Computed values

Dy6TeO12 (P21/c, monoclinic) | r2SCAN (remark: 4f moments left out) | total spin moment 0.00 μB/formula unit
Ti3AlO (Pm-3m, cubic) | r2SCAN (remark: the magnetic order is undecided) | total spin moment 1.41 μB/formula unit
MgIn2Se4 (I-4) | r2SCAN+rVV10 | total spin moment 0.00 μB/formula unit
NaLaAu2Si2 (P-3m1) | PBE | total spin moment 0.00 μB/formula unit
MgCu2-type BaPt2 | r2SCAN | total spin moment 0.00 μB/formula unit
PdZn11 (P63/mmc) | r2SCAN | total spin moment 0.00 μB/formula unit
FeNiTlS2 (I-4m2, tetragonal) | PBE (remark: not the ground state) | total spin moment 2.03 μB/formula unit
Er4ReHO3(C2O4)2(HPO3)3·8H2O (P1, triclinic) | r2SCAN (remark: 4f moments left out) | total spin moment 0.00 μB/formula unit
sodium triniobate (Cm, monoclinic) | r2SCAN | total spin moment 0.00 μB/formula unit
iron(II) oxide (C2/c, monoclinic) | r2SCAN+U+rVV10 | total spin moment 0.00 μB/formula unit
NbNi2Si2 (I4/mmm, tetragonal) | r2SCAN | total spin moment 0.00 μB/formula unit
gamma′-tetracobalt nitride | PBE | total spin moment 6.30 μB/formula unit
Mg6As3P (P-3m1, trigonal) | r2SCAN+rVV10 | total spin moment 0.00 μB/formula unit
RaAg2SnS4 (I222) | r2SCAN | total spin moment 0.00 μB/formula unit
Ac2FeGaO6 (R32, rhombohedral) | r2SCAN | total spin moment 0.00 μB/formula unit
Cr4AlB4 (Immm) | r2SCAN | total spin moment 0.00 μB/formula unit
RhVO4 (P2/c) | r2SCAN+U | total spin moment 0.00 μB/formula unit
HfTiFe4 (F-43m) | LDA (remark: doubtful) | total spin moment 5.79 μB/formula unit
Y2MnS4 (Fd-3m, cubic) | HSE06 (remark: other calculations of this phase find no net moment) | total spin moment 5.00 μB/formula unit
Cu5MnBr12 (C2/m, monoclinic) | r2SCAN+U+rVV10 | total spin moment 0.00 μB/formula unit
PrTiN2 (Pmmn, orthorhombic) | r2SCAN (remark: 4f moments left out) | total spin moment 0.00 μB/formula unit
Mn3Sc2Te3O18 (R32) | r2SCAN+rVV10 (remark: the magnetic order is undecided) | total spin moment 3.00 μB/formula unit
MnPt2Ni5 (Cmmm, orthorhombic) | SCAN (remark: another spin order may be lower) | total spin moment 8.56 μB/formula unit
SrIr (P63/mmc, hexagonal) | r2SCAN | total spin moment 0.00 μB/formula unit